DFT results

r2SCAN+rVV10 gives RbCuScBr6 [P1] a conduction-band effective mass along b of 11 m₀.
PBEsol predicts that ZrTaCo2 [Pmmn] has an atomic volume of 14.7 Å3/atom.
r2SCAN+rVV10 with HSE06 band edges gives NaTlO2 (10-14) on top of Si2CN4 (100) a VBO (NaTlO2 relative to Si2CN4) of -1.10 eV and a CBO (NaTlO2 relative to Si2CN4) of -5.04 eV.
r²SCAN predicts that Tl2RuOF5 [I4mm] has a Ru-site μ_spin magnitude (incl. SOC) of 1.32 μB and an O-site μ_spin magnitude (incl. SOC) of 0.49 μB.
PBEsol gives ScSbS [P4/nmm] a K0 of 82 GPa.
r2SCAN+rVV10 gives Li6USe6 [R-3m] a hole effective mass mh* in the (001) plane of 0.65 m₀ and an effective mass of holes in the c direction of 1.1 m₀.
r2SCAN + spin-orbit coupling predicts that YAsTe [Pnma] (remark: The undoped crystal's own electrons and holes change the coefficient by 10 μV/K or more up to 10²¹ per cm³ at 300 K, up to 10²¹ at 600 K and up to 10²¹ at 900 K, and the second set's often at heavier doping and lower temperature too. Those values, of which some even have their sign reversed, hang on the overlap, and on giving electrons and holes the same relaxation time. r2SCAN can close a real gap. HSE06 gives these bands no gap) has a Seebeck coefficient α at 300 K without doping of -5 μV K⁻¹, a Seebeck coefficient α at 600 K without doping of -23 μV K⁻¹ and a Seebeck coefficient α at 900 K without doping of -39 μV K⁻¹.
r²SCAN gives the point defect Cd_{In} in Pd3Cu2In [C2/m] (site fraction 1/6) a near-Fermi-level density of states (DOS, window half-width ≈ 0.4 eV) of 0.276 states/eV per atom.
HSE06 gives Ac4PdO7 [C2/m] a calculated energy band gap of 1.94 eV.
r²SCAN gives W3Ti [Pmm2] an electron-phonon coupling constant λ of 0.591 and an electron mean free path at 300 K of 2.686 nm.
r²SCAN predicts that PrNi5Sn [P63/mmc] has a principal EFG component Vzz at the Sn site of -10.8 ×10²¹ V/m² and a (Vxx − Vyy)/Vzz at the Sn site of 0.00.
r²SCAN gives the Dy3Ir7B2 (10-17) surface [R-3m] a vacuum work function of 4.24 eV.
HISS gives a sheet of GaSF a calculated maximum gap around the Fermi energy of 5.380 eV and a calculated occupied-unoccupied gap of 5.380 eV.
r²SCAN predicts that Y3Cu2Ga7 [Cmmm] has a N(EF) of 0.38 per eV per atom.
rVV10 predicts that AuGeSeS2 [C2/m] has an average distance from Au to its 4 nearest neighbors of 2.551 Å.
r²SCAN predicts that VMo6 [R-3m] has a principal EFG component Vzz at the V site of 0.02 ×10²¹ V/m².